DFT results

Formula	Symmetry	Method	Result
O8 Pb1 Si1 Sn5	Imm2	MACE-MPA-0+D3(BJ) (machine-learned potential)	cell volume V 551.3 Å³; number of atoms in the cell 30
ordered TiIn0.8Al0.2	P4/mmm	r2SCAN	cell volume V (10 atoms) 183.9 Å³